Formula; Space group; Theory; Average linear CTE at 300 K (r2SCAN) [10⁻⁶/K]; Average linear thermal expansion coefficient from 300 to 1000 K calculated with r2SCAN [10⁻⁶/K]; Grüneisen γ (300 K, r²SCAN); r2SCAN thermal pressure coefficient at 300 K [MPa/K]
Zr4TlC2; Cmcm; r2SCAN, quasi-harmonic to first order; 7.1; 7.78; 1.54; 3.19